Task: estimate the HSE result for Hg2ZnSSe2 (space group Cmc21).
Answer: calculated smallest direct gap 0.785 eV

Q: What does r²SCAN give for AlTaN2 (space group P63/mmc)?
A: The bulk modulus is 321 GPa.

Task: estimate the r²SCAN result for Ra2Sn (space group Fm-3m).
Answer: formation energy -0.6 eV/atom

Task: estimate the r²SCAN result for BaBeSiO4 (space group Cm) (remark: signs depend on the cell's orientation).
Answer: Pockels coefficient (r33) -2.49 pm/V, Pockels coefficient (r11) -2.36 pm/V, Pockels coefficient (r31) 2.18 pm/V, Pockels coefficient (r42) 1.89 pm/V, Pockels coefficient (r62) 1.51 pm/V and Pockels coefficient (r51) 1.50 pm/V

Task: estimate the r2SCAN+U result for MnGa2F6 (space group C2/c).
Answer: mean Bader basin volume (Mn) 10.2 Å³, mean Bader basin volume (Ga) 13.8 Å³ and mean Bader basin volume (F) 15.8 Å³

Q: What does HSE give for CuIn5Se8 (space group C2)?
A: The calculated band gap is 1.0 eV.
When CuIn5Se8 (phase not stated) is measured, the band gap is 1.15 eV.

Task: estimate the r2SCAN+rVV10 result for NaTl3Ce2Se6 (space group C2/m).
Answer: hole mass (at 8° from the normal to the ab plane) 0.50 m_e, hole mass (along b) 1.2 m_e and hole mass (at 8° from a) 1.3 m_e

Task: estimate the HSE06 with spin–orbit coupling result for positive charge carriers (holes) in CdZnSeS (space group P3m1).
Answer: Seebeck coefficient at 900 K (doping 1e+18 per cm³) 639 μV/K, Seebeck coefficient at 900 K (doping 1e+19 per cm³) 442 μV/K, Seebeck coefficient at 900 K (doping 1e+20 per cm³) 256 μV/K and Seebeck coefficient at 900 K (doping 1e+21 per cm³) 118 μV/K

Q: What does r²SCAN give for CsAg2VO4 (space group I-42m)?
A: The quadrupole coupling size (O) is 2.40 MHz and the highest NQR line (O) is 0.689 MHz.

Task: estimate the TM result for Ta2CrRu (space group Fm-3m).
Answer: density of states within about 0.4 eV of the Fermi level 0.362 states/eV per atom

Q: What does HSE06 with spin–orbit coupling give for positive charge carriers (holes) in K2B2S7 (space group C2/c)?
A: The Seebeck coefficient at 300 K (doping 1e+18 per cm³) is 617 μV/K, the Seebeck coefficient at 300 K (doping 1e+19 per cm³) is 420 μV/K, the Seebeck coefficient at 300 K (doping 1e+20 per cm³) is 229 μV/K and the Seebeck coefficient at 300 K (doping 1e+21 per cm³) is 83 μV/K.

Q: What does HSE give for As on O's site in bixbyite In2O3 (space group Ia-3) (remark: further charges may be stable)?
A: The transition level above valence band (+3/+1) is 1.95 eV and the transition level below conduction band (+3/+1) is 0.64 eV.

Q: What does r2SCAN+rVV10 give for SrSb2O4 (space group C2/m) (at 600 K)?
A: The frequency below which heat is carried (50%) is 49 cm-1 and the frequency below which heat is carried (90%) is 403 cm-1.